Computed values

alpha-aluminium oxide (space group R-3c), complex of a F-for-O substitution and a Ge-for-Al substitution by HSE06 (remark: some electrons of F_O–Ge_Al(-3) may be the host's own) -> metastable transition level ε(-2/-3) measured from the VBM 7.33 eV, metastable transition level ε(-2/-3) measured down from the CBM 0.78 eV
BeZnSi2As4 (space group I-4) by r2SCAN -> LTC in the direction of easiest heat flow at 300 K from the phonon Boltzmann equation at the r2SCAN level 40.42 W m-1 K-1
Pt (platinum) (space group P6_3/mmc) by PBEsol -> frequency of the lowest Γ-point optical mode (negative values denote imaginary frequencies) 25.01 1/cm
MgZr(SO4)3 (space group R3c) by r2SCAN -> EFG Vzz (Mg) 0.083 ×10²¹ V/m², η of the EFG at Mg 0.00, magnitude of the Mg quadrupole coupling constant 0.401 MHz, highest nuclear quadrupole resonance frequency of magnesium 0.120 MHz, EFG Vzz (Zr) 1.79 ×10²¹ V/m², η of the EFG at Zr 0.00
Ca3Ga2N4 (space group C2/c) by r2SCAN -> one-dimensional rms displacement of Ca atoms at 0 K 0.049 Å, one-dimensional rms displacement of Ga atoms at 0 K 0.036 Å, one-dimensional rms displacement of N atoms at 0 K 0.056 Å
CaIrO3 (calcium iridate) (space group Pnma) by r2SCAN -> stiffness coefficient c11 321 GPa, stiffness coefficient c12 141 GPa, stiffness coefficient c13 191 GPa, stiffness coefficient c22 318 GPa, stiffness coefficient c23 113 GPa, stiffness coefficient c33 249 GPa
Sc2MnSi2 (space group P4/mbm) by r2SCAN -> ρ × λ (worst axis) 25.6 ×10⁻¹⁶ Ω m²
CuBS2 (space group I-42d) by TASK -> photon energy at which the absorption coefficient reaches 10 μm⁻¹ 3.528 eV, R(589 nm) 22.81 %, index of refraction n for 589 nm light 2.829, extinction coefficient κ (λ = 589 nm) 0.000, index of refraction n for 193 nm light 2.050, extinction coefficient κ (λ = 193 nm) 1.123
CdAl4P4Se (space group R3m) by r2SCAN -> theoretical Eg (direct) 2.70 eV
ordered V3Te1.5Se0.5 (space group Amm2) by rev-vdW-DF2 (remark: doubtful: it relaxed to a cell whose proportions differ from the given one's by over 8%) -> theoretical bandgap energy 0.0 eV
Zn3N2 (zinc nitride) (space group Ia-3), (110) slab by r2SCAN -> surface energy σ 1.1 J/m2
MoAl5 (space group P321) by r2SCAN -> stiffness coefficient c11 247 GPa, stiffness coefficient c12 61.0 GPa, stiffness coefficient c13 71.7 GPa, stiffness coefficient c33 297 GPa, stiffness coefficient c44 110 GPa, stiffness coefficient c14 -3.9 GPa
w-boron arsenide, mobile electrons by r2SCAN+SOC -> (S²σ/τ)_max at T = 300 K subject to abs(S) ≥ 100 μV/K 20 ×10¹⁰ W/(m K² s)
Hf3N (space group R-3c) by BLYP -> volume per atom 18 Å3/atom
K2NaCaI5 (space group Cmc2_1) by r2SCAN+rVV10 -> 3p orbital population per K atom (occupied states) 6.0, mean energy of the filled potassium 3p states measured from the valence band edge -12.65 eV, 5p orbital population per I atom (occupied states) 5.7, mean energy of the filled iodine 5p states measured from the valence band edge -1.02 eV
VMnGa2 (space group P4/mmm) by r2SCAN -> nearest-neighbour spacing d(Ga–Ga) 2.68 Å, nearest-neighbour spacing d(Mn–Mn) 2.68 Å, nearest-neighbour spacing d(V–V) 2.68 Å